{"formula": "PtCo2Si2", "sg": "#127", "xc": "MACE-MPA-0 (machine-learned potential)", "volume of the conventional unit cell (Z = 2) [Å³]": 118.7}